Simulation summary

crystal, space group, theory, computed spin-orbit-corrected G0W0 minimum direct gap [eV], "computed ΔEg (direct minus fundamental, SOC-corrected G0W0) [eV]"
half-Heusler TiCoSb, F-43m, G0W0 from r²SCAN (with r²SCAN's spin-orbit coupling added), 1.88, 0.57
Ge1 Si7, P-43m, G0W0 from r²SCAN (with r²SCAN's spin-orbit coupling added), 1.08, 0.00